CrFeAl (I4mm, No. 107) by DFT-r2SCAN => hull distance 185 meV/atom, energy of cohesion 3.93 eV per atom, density of states at the Fermi energy 0.67 per eV per atom, band-structure Sommerfeld coefficient γ_band 4.74 mJ/(mol K²), calculated density 5.91 g cm⁻³
Co4Ni (I4/m, No. 87) by DFT-r2SCAN => S_vib(50 K) 6.5 J/(mol K), S_vib(100 K) 35.0 J/(mol K), S_vib(200 K) 96.0 J/(mol K), S_vib(298 K) 140.5 J/(mol K), S_vib(600 K) 224.0 J/(mol K), S_vib(1000 K) 286.5 J/(mol K)
Na2NiO2 (R-3m, No. 166) by PBEsol+DMFT => coefficient of the T-linear term in the electronic heat capacity 19.150 mJ/(mol K²)
Nb4BTe5 (C2/m) by DFT-r2SCAN => hull distance 42 meV/atom, energy of cohesion 4.90 eV per atom, density of states at the Fermi energy 0.29 per eV per atom, band-structure Sommerfeld coefficient γ_band 6.8 mJ/(mol K²), calculated density 7.33 g cm⁻³, energy of formation including the spin-orbit interaction -0.566 eV per atom
Zr3Ta4 (I4/mmm, No. 139) by DFT-r2SCAN => hull distance 107 meV/atom, energy of cohesion 6.88 eV per atom, density of states at the Fermi energy 1.12 per eV per atom, band-structure Sommerfeld coefficient γ_band 18.48 mJ/(mol K²), calculated density 11.7 g cm⁻³, energy of formation including the spin-orbit interaction 0.102 eV per atom
Sr3Sn4 (Cmcm, No. 63) by DFT-r2SCAN => hull distance 57 meV/atom, energy of cohesion 3.29 eV per atom, density of states at the Fermi energy 0.43 per eV per atom, band-structure Sommerfeld coefficient γ_band 7.07 mJ/(mol K²), calculated density 5.26 g cm⁻³, energy of formation including the spin-orbit interaction -0.659 eV per atom
HfTi4Se8 (R-3m, No. 166) by DFT-r2SCAN => hull distance 47 meV/atom, energy of cohesion 4.84 eV per atom, density of states at the Fermi energy 0.43 per eV per atom, band-structure Sommerfeld coefficient γ_band 13.1 mJ/(mol K²), calculated density 5.88 g cm⁻³, energy of formation including the spin-orbit interaction -1.355 eV per atom
Mn2Co3Ga (P-3m1, No. 164) by DFT-r2SCAN => S_vib(50 K) 5.4 J/(mol K), S_vib(100 K) 34.8 J/(mol K), S_vib(200 K) 103.2 J/(mol K), S_vib(298 K) 154.8 J/(mol K), S_vib(600 K) 254.4 J/(mol K), S_vib(1000 K) 329.4 J/(mol K)
(100)-oriented Nb4N5 surface (I4/m, No. 87), 3.4 Å thick film by PBEsol+DMFT => coefficient of the T-linear term in the electronic heat capacity 7.398 mJ/(mol K²)
Nb15OsB16 (Cmm2, No. 35) by r²SCAN, harmonic, at constant volume => Cv (r2SCAN, harmonic, T = 298 K) 586 J/(mol K)
Gd2AsCl2 (P-3m1) by r²SCAN+rVV10 => hull distance 0.0 meV/atom, energy of cohesion 5.04 eV per atom, density of states at the Fermi energy 0.30 per eV per atom, band-structure Sommerfeld coefficient γ_band 3.55 mJ/(mol K²), calculated density 5.84 g cm⁻³
YScInAl (F-43m, No. 216) by DFT-r2SCAN => hull distance 95 meV/atom, energy of cohesion 4.00 eV per atom, density of states at the Fermi energy 0.45 per eV per atom, band-structure Sommerfeld coefficient γ_band 4.28 mJ/(mol K²), calculated density 5.00 g cm⁻³
Cd3AsI2Br (Pm, No. 6) by r²SCAN+rVV10 => isochoric molar heat capacity at 50 K 102.2 J/(mol K), isochoric molar heat capacity at 100 K 142.8 J/(mol K), isochoric molar heat capacity at 200 K 164.5 J/(mol K), isochoric molar heat capacity at 298 K 170.1 J/(mol K), isochoric molar heat capacity at 600 K 173.6 J/(mol K), isochoric molar heat capacity at 1000 K 174.3 J/(mol K)
Y2Rh2Sn (Immm) by DFT-r2SCAN => hull distance 20 meV/atom, energy of cohesion 5.38 eV per atom, density of states at the Fermi energy 0.69 per eV per atom, band-structure Sommerfeld coefficient γ_band 8.10 mJ/(mol K²), calculated density 7.85 g cm⁻³, energy of formation including the spin-orbit interaction -0.898 eV per atom
PtIn6Ga2O8 (Fm-3m) by r²SCAN, harmonic => upper-to-lower edge frequency ratio of the lowest phonon band gap (r2SCAN, 1 if no gap) 1.1, E_ZPE (r2SCAN) 52.6 meV/atom, vibrational entropy S_vib at 298 K (r2SCAN) 413 J/(mol K)
ScZrAu2 (P4/mmm, No. 123) by DFT-r2SCAN => hull distance 68 meV/atom, energy of cohesion 4.80 eV per atom, density of states at the Fermi energy 0.93 per eV per atom, band-structure Sommerfeld coefficient γ_band 8.72 mJ/(mol K²), calculated density 11.16 g cm⁻³, energy of formation including the spin-orbit interaction -0.696 eV per atom
SrCaGa4O8 (Imm2, No. 44) by DFT-r2SCAN => isochoric molar heat capacity at 50 K 55 J/(mol K), isochoric molar heat capacity at 100 K 127 J/(mol K), isochoric molar heat capacity at 200 K 217 J/(mol K), isochoric molar heat capacity at 298 K 267 J/(mol K), isochoric molar heat capacity at 600 K 323 J/(mol K), isochoric molar heat capacity at 1000 K 339 J/(mol K)
Ag2CrF6 (P-1) by r²SCAN+U => hull distance 19 meV/atom, density of states at the Fermi energy 0.08 per eV per atom, band-structure Sommerfeld coefficient γ_band 1.80 mJ/(mol K²), calculated density 5.23 g cm⁻³
LaCuO3 (Pbcm, No. 57) by DFT-r2SCAN => S_vib(50 K) 6.5 J/(mol K), S_vib(100 K) 26.5 J/(mol K), S_vib(200 K) 68.5 J/(mol K), S_vib(298 K) 104.5 J/(mol K), S_vib(600 K) 181.0 J/(mol K), S_vib(1000 K) 242.0 J/(mol K)
AlTiBO5 (P21/c, No. 14) by r²SCAN+U, harmonic => ratio of upper to lower edge of the lowest phonon band gap (r2SCAN+U, 1 if no gap) 1.01, zero-point energy (r2SCAN+U) 97.9 meV/atom, vibrational entropy at 298 K (r2SCAN+U) 88.0 J/(mol K)
(001)-oriented Ta5Mo2 surface (C2/m, No. 12), 7.2 Å thick film by PBEsol+DMFT => coefficient of the T-linear term in the electronic heat capacity 17.381 mJ/(mol K²)
Hf6ZrTiP2 (P4/mmm, No. 123) by PBEsol+DMFT => coefficient of the T-linear term in the electronic heat capacity 37.26 mJ/(mol K²)
LiBeAs (P4/nmm, No. 129) by a learned potential, harmonic, at constant volume, without any electrons' part, on a structure that the potential relaxed and DFT didn't => constant-volume heat capacity CV at 298 K (MLIP, harmonic approximation) 62.7 J/(mol K)
Mg2VO4 (Cm, No. 8) by r²SCAN, harmonic, at constant volume => Cv (r2SCAN, harmonic, T = 298 K) 128.1 J/(mol K)